Computed values

Task: estimate the r2SCAN+rVV10 with HSE06 band edges result for PtS2 on MoS2 (remark: this method failed a lab check: barrier for holes).
Answer: valence band lineup (MoS2 measured from PtS2) 0.646 eV

Task: estimate the HSE06 hybrid DFT result for ZnTa2O6 in P42/mnm (temperature: 300).
Answer: lattice thermal conductivity along the most conductive direction at 300 K from the Boltzmann transport equation with HSE06 4.57 W/(m K), orientation-averaged phonon thermal conductivity at 300 K excluding phonon-isotope scattering (BTE with the HSE06 hybrid functional) 4.33 W/(m K), 4ph share of the total scattering rate of heat-carrying phonons at 300 K (HSE06 phonon BTE) 14.3 %, phonon MFP at 50% of cumulative κL at 300 K from the HSE06 Boltzmann transport equation 11.0 nm, lattice thermal conductivity along the a axis at 300 K from the Boltzmann transport equation with HSE06 4.57 W/(m K) and HSE06-BTE κl ∥ b at 300 K 4.57 W/(m K)

Task: estimate the r2SCAN meta-GGA result for the (01-12) surface of rhombohedral BaCa6O17P4 in R-3m, rhombohedral (BaO-terminated, with 2 O beneath and, on the other side, terminated by 2 O, with Ca beneath).
Answer: mean specific surface energy 0.89 J m⁻², energy of occupied surface states above the valence band maximum 0.84 eV, empty surface state depth below EC 1.06 eV and mean tensile surface stress τ (in-plane average) -0.3 N/m

Task: estimate the DFT (PBEsol) result for tetragonal CuAg2Mo2 in I4mm, tetragonal.
Answer: lowest zone-center optical phonon frequency (negative if imaginary) 82.01 cm⁻¹

Q: What does r2SCAN+SOC give for orthorhombic PtNi14Mn in Amm2, orthorhombic?
A: The orbital magnetic moment of manganese with spins along the a axis is 0.011 μB, the orbital magnetic moment of platinum with spins along the a axis is 0.042 μB, the orbital moment μL of Mn for spins parallel to the c axis is 0.011 μB and the orbital moment μL of Pt for spins parallel to the c axis is 0.048 μB.

Q: What does DFT (PBEsol) give for Y2Pd6B in R-3m?
A: The V/N is 15.8 A^3/atom.

Task: estimate the PBEsol+SOC result for orthorhombic FeCrB2 in Amm2, orthorhombic.
Answer: density of states within about 0.2 eV of the Fermi energy 0.674 states/eV per atom, largest atomic spin magnetic moment 1.619 μB and largest orbital moment magnitude on any atom 0.023 μB

Q: What does r2SCAN with HSE06 band edges give for the H interstitial (H_i) in half-Heusler NiScSb (at the defect's most favorable μ limit) (remark: further charges may be stable)?
A: The energy of formation for net charge +1 with the electron chemical potential at the VBM is 1.50 eV and the energy of formation for net charge -1 with the electron chemical potential at the VBM is 2.16 eV.

Q: What does r2SCAN+SOC give for triclinic Al3Ca3N5 in P-1, triclinic?
A: The magnitude of the valence-band spin splitting is 0.00 meV, the spin-splitting parameter α of the valence band is 0.00 eV Å, the conduction-band spin splitting Δc is 0.00 meV and the CB spin-splitting coefficient α is 0.00 eV Å.

Task: estimate the r2SCAN meta-GGA result for tetragonal GaPt4La2As3 in P-4m2, tetragonal.
Answer: reflectance (λ = 450 nm) 44 %, reflectance (λ = 550 nm) 44 %, reflectance (λ = 633 nm) 49 % and reflectance (λ = 650 nm) 49 %

Task: estimate the B3LYP result for monoclinic CrLiGe2O6 in P2_1/c, monoclinic.
Answer: net magnetic moment μ 0.30 μB/atom

Q: What does r2SCAN meta-GGA give for tetragonal Ti2Sc2Ge2N in I4/mmm, tetragonal?
A: The single-crystal elastic constant C11 is 235 GPa, the single-crystal elastic constant C12 is 88.7 GPa, the single-crystal elastic constant C13 is 58.4 GPa, the single-crystal elastic constant C33 is 240 GPa, the single-crystal elastic constant C44 is 54.6 GPa and the single-crystal elastic constant C66 is 70.5 GPa.